First-principles data

r²SCAN+U run on monoclinic Ca2LaMn4AmO12 (#6) finished: average volume per atom = 11 Å³ per atom
r²SCAN run on Fe2Pd6Ag (C2/m) finished: ΔH_f = -0.1 eV atom⁻¹
HSE run on tetragonal Rh-Cu-In compound RhCu2In (#123), ε = +2.4% along [001], all other strain components zero finished: calculated E_gap = 0.0 eV
r²SCAN+rVV10 run on Cu3Ge (001) on a WN (10-12) substrate finished: shortest interatomic distance across the interface = 2.47 angstrom, ΔΦ (Cu3Ge relative to WN) = 0.32 eV
r²SCAN with HSE06 band edges run on tetragonal ZrO2 (zirconium oxide) (#137), zirconium interstitial (remark: further charges may be stable) finished: unpaired-electron count n_unp at a net charge of +4 = 0.00, unpaired-electron count n_unp at a net charge of +2 = 0.00, unpaired-electron count n_unp at a net charge of +1 = 1, unpaired-electron count n_unp at a net charge of 0 = 0.00
r²SCAN+rVV10 run on Ba2CeAcSe4 (P2/m) finished: mean Ba Bader volume = 28.4 Å^3, mean Ce Bader volume = 23.5 Å^3, mean Ac Bader volume = 27.0 Å^3, mean Se Bader volume = 37.5 Å^3
r²SCAN run on cubic Ta-Mn compound Ta5Mn24 (#217) finished: magnetic moment per atom = 0.0 μ_B/atom
HSE06 with spin–orbit coupling run on CaB4O7 (Pmn21), holes finished: Seebeck coefficient α for a doping density of 1e+18/cm³ at 300 K = 723 μV K⁻¹, Seebeck coefficient α for a doping density of 1e+19/cm³ at 300 K = 525 μV K⁻¹, Seebeck coefficient α for a doping density of 1e+20/cm³ at 300 K = 327 μV K⁻¹, Seebeck coefficient α for a doping density of 1e+21/cm³ at 300 K = 138 μV K⁻¹
r²SCAN+rVV10 run on Fm-3m CaF2(110) on Fm-3m LiBr(110), fit 2 finished: W_sep = 0.791 J/m^2, shortest interatomic distance across the interface = 1.90 angstrom, interface dipole potential = -3.16 eV
r²SCAN run on Mg2Zn2Ga3 (C2/m) finished: interband ε_2 at 3 eV = 10, interband ε_2 at 5 eV = 2.1
r²SCAN+U run on Zn2Fe3VO8 (C2/m) finished: stiffness coefficient c11 = 277 GPa, stiffness coefficient c12 = 132 GPa, stiffness coefficient c13 = 128 GPa, stiffness coefficient c22 = 298 GPa, stiffness coefficient c23 = 125 GPa, stiffness coefficient c33 = 319 GPa
r²SCAN+rVV10 run on monoclinic Tl2PaI2Cl4 (#12) finished: Pa magnetic moment = 0.92 μB
r²SCAN run on monoclinic RbSrRu2O8 (rubidium strontium ruthenium oxide) (#12) finished: volume magnetization μ_0M = 0.16 T, degree of spin polarisation at the Fermi energy = 100 %
r²SCAN run on Bi4V2O11 (Cm) finished: electron effective mass for density of states calculations = 3.3 m_0, N_C (300 K) = 1.5e+20 cm^-3, splitting between the lowest and second-lowest conduction bands = 0.02 eV, valence-band hole effective mass = 2.8 m_0, hole DOS effective mass = 3.6 m_0, N_V (300 K) = 1.7e+20 cm^-3
r²SCAN+rVV10 run on orthorhombic La3PtSe2 (lanthanum platinum selenide) (#71) finished: λ at the reflectance dip = 500 nm, reflectivity at the bottom of the spectral dip = 19 %
r²SCAN run on orthorhombic ZnHfN2 (zinc hafnium nitride) (#33), (100) face finished: γ_surf = 1.8 J/m^2